Computed values

- WFeCo2 in P4/mmm: r2SCAN meta-GGA saturation magnetic polarisation Js 0.49 T, spin polarization of the density of states at the Fermi level -66 %
- SrLa4N5 in Immm: r2SCAN meta-GGA saturation magnetic polarisation Js 0.061 T, spin polarization of the density of states at the Fermi level -85 %
- La5V3O7Se6 in Pmmn: r2SCAN meta-GGA saturation magnetic polarisation Js 0.12 T, spin polarization of the density of states at the Fermi level 100 %
- CuPdZr2F11 in C2/m: r2SCAN meta-GGA saturation magnetic polarisation Js 0.11 T, spin polarization of the density of states at the Fermi level -100 %
- In2NpBr6 in P2_1/c: r2SCAN+rVV10 saturation magnetic polarisation Js 0.11 T
- NbV3Mo in C2/m: r2SCAN meta-GGA saturation magnetic polarisation Js 0.047 T, spin polarization of the density of states at the Fermi level 10 %
- Ba2Sr3Bi3 in P63/mcm: r2SCAN+rVV10 saturation magnetic polarisation Js 0.032 T, spin polarization of the density of states at the Fermi level -4 %
- Sr2NpPuN4 in P2/m: r2SCAN meta-GGA saturation magnetic polarisation Js 0.61 T, spin polarization of the density of states at the Fermi level 100 %
- Ce2PBr2 in P-3m1: r2SCAN+rVV10 saturation magnetic polarisation Js 0.17 T, spin polarization of the density of states at the Fermi level 26 %
- La3PtIn in P21/m: r2SCAN meta-GGA saturation magnetic polarisation Js 0.020 T, spin polarization of the density of states at the Fermi level 0.0 %
- K3CeCl6 in R-3: r2SCAN+U saturation magnetic polarisation Js 0.033 T
- Zr2Cr3Fe in Amm2: r2SCAN meta-GGA saturation magnetic polarisation Js 0.16 T, spin polarization of the density of states at the Fermi level -10 %
- Bi2CuFeO6 in R3: r2SCAN+U saturation magnetic polarisation Js 0.29 T
- Sc6NbAl3 in P2_1/m: r2SCAN meta-GGA saturation magnetic polarisation Js 0.034 T, spin polarization of the density of states at the Fermi level 11 %
- Rb2Ni3RhF12 in R-3m: r2SCAN+U saturation magnetic polarisation Js 0.22 T, spin polarization of the density of states at the Fermi level 100 %
- Zr2Ni9Zn in P4/mmm: r2SCAN meta-GGA saturation magnetic polarisation Js 0.095 T, spin polarization of the density of states at the Fermi level -61 %
- Ba8P5Se in I-4: r2SCAN+rVV10 saturation magnetic polarisation Js 0.018 T, spin polarization of the density of states at the Fermi level -47 %
- ScCr(BO3)2 in R-3: r2SCAN+U saturation magnetic polarisation Js 0.37 T
- Sr2CaGe2 in P4/mbm: r2SCAN meta-GGA saturation magnetic polarisation Js 0.041 T, spin polarization of the density of states at the Fermi level 53 %
- La3Sb2O in Pnma: r2SCAN+rVV10 saturation magnetic polarisation Js 0.016 T, spin polarization of the density of states at the Fermi level 2 %
- CsCuMn2I8 in P-3: r2SCAN+U+rVV10 saturation magnetic polarisation Js 0.21 T, spin polarization of the density of states at the Fermi level 100 %
- Fe13Zn3 in Amm2: r2SCAN meta-GGA saturation magnetic polarisation Js 2.06 T, spin polarization of the density of states at the Fermi level -50 %
- RbNpS2 in P6_3/mmc: r2SCAN+rVV10 saturation magnetic polarisation Js 0.41 T
- Ca6TaO8 in Fm-3m: r2SCAN meta-GGA saturation magnetic polarisation Js 0.013 T, spin polarization of the density of states at the Fermi level 19 %